DFT results

formula  symmetry  theory  remark  result
Ga<sub>2</sub>In<sub>2</sub>AsP<sub>3</sub>  #5  HSE06 hybrid DFT  -  volume of the unit cell 376.2 Å³; number of formula units Z 2
ZnCaSbF  #129  DFT (PBE)  -  volume of the unit cell (8 atoms) 163.9 Å³
IF<sub>3</sub>  #36  rVV10  doubtful: the cell's symmetry or starting geometry may have kept it from a lower structure  volume of the unit cell 276.7 Å³; number of atoms in the cell 16; volume per atom 17.29 Å³
AlPt<sub>2</sub>Lu<sub>2</sub>  #71  r2SCAN meta-GGA  -  volume of the unit cell 197.5 Å³; number of formula units Z 2
Au2MnAl  Fm-3m  r2SCAN meta-GGA  -  volume of the unit cell 257.9 Å³; number of atoms in the cell 16
CdHf<sub>3</sub>C<sub>2</sub>  #194  r2SCAN meta-GGA  -  volume of the unit cell 190.7 Å³; number of atoms in the cell 12
Ba2PbTe3  P-3m1  PET-MAD-S 1.6 (machine-learned potential)  -  volume of the unit cell (6 atoms) 243.2 Å³
Al<sub>5</sub>RhW<sub>2</sub>  #123  DFT (PBE)  -  volume of the unit cell (Z = 1) 121.6 Å³; volume per atom 15.20 Å³
Li5SiP3  Cc  r2SCAN meta-GGA  -  volume of the unit cell (Z = 4) 616.3 Å³
ZnNaCs<sub>2</sub>F<sub>6</sub>  #225  r2SCAN meta-GGA  -  volume of the unit cell 658.5 Å³; number of formula units Z 4; volume per atom 16.46 Å³
GaInN<sub>2</sub>  #115  DFT (PBE)  -  volume of the unit cell 55.25 Å³; number of formula units Z 1; volume per atom 13.81 Å³
CaCu5-type Ni<sub>5</sub>Y  -  r2SCAN meta-GGA  -  volume of the unit cell 79.44 Å³; number of formula units Z 1
Zn<sub>4</sub>Pd<sub>5</sub>Ta  #123  DFT (PBEsol)  -  volume of the unit cell 141.3 Å³; number of formula units Z 1
cubic SnTe  -  r2SCAN+rVV10  -  volume of the unit cell (8 atoms) 253.5 Å³; volume per atom 31.69 Å³
Pt<sub>3</sub>TiS<sub>3</sub>Te<sub>4</sub>Se  #8  r2SCAN+D3(BJ)  -  volume of the unit cell (24 atoms) 550.0 Å³
Si<sub>4</sub>BC<sub>4</sub>P  #160  r2SCAN meta-GGA  -  volume of the unit cell (hexagonal axes, 30 atoms) 320.7 Å³
AuSrBaP  #216  DFT-LDA  -  volume of the unit cell 425.4 Å³; number of atoms in the cell 16; volume per atom 26.59 Å³
CuScS<sub>2</sub>  #113  HSE06 hybrid DFT  -  volume of the unit cell (8 atoms) 142.3 Å³
BiOF  #63  r2SCAN+D4  -  volume of the unit cell (Z = 4) 170.5 Å³
Sc<sub>2</sub>AsPS<sub>8</sub>  #1  r2SCAN+D3(BJ)  -  volume of the unit cell (Z = 1) 267.2 Å³; volume per atom 22.27 Å³
Pb<sub>5</sub>S<sub>4</sub>Te  #12  DFT (PBE)  -  volume of the unit cell 572.1 Å³; number of formula units Z 2
MoNiCa<sub>2</sub>O<sub>6</sub>  #225  DFT (PBEsol)  -  volume of the unit cell (Z = 4) 455.8 Å³; volume per atom 11.39 Å³
In<sub>8</sub>Ag<sub>8</sub>PTe<sub>7</sub>Se<sub>8</sub>  #5  HSEsol  -  volume of the unit cell 1868 Å³; number of formula units Z 2
Rh<sub>8</sub>Ti  #139  r2SCAN meta-GGA  -  volume of the unit cell 249.5 Å³; number of atoms in the cell 18